Task: estimate the DFT-r2SCAN result for Sn₂Ir₂Th (P4/nmm, no. 129).
Answer: volume of the conventional unit cell (Z = 2) 214.2 Å³

Q: What does MACE-MPA-0+D3(BJ) (machine-learned potential) give for AlInO₃ (Cm, no. 8)?
A: The volume of the unit cell is 230.1 Å³, the number of formula units Z is 4 and the volume per atom is 11.50 Å³.

Task: estimate the DFT-r2SCAN result for K2S (Fm-3m).
Answer: unit cell volume 407.6 Å³ and number of formula units Z 4

Task: estimate the r2SCAN+rVV10 result for C₁₅H₁₁ClO₂ (P1̄, no. 2).
Answer: unit cell volume 551.0 Å³ and number of formula units Z 2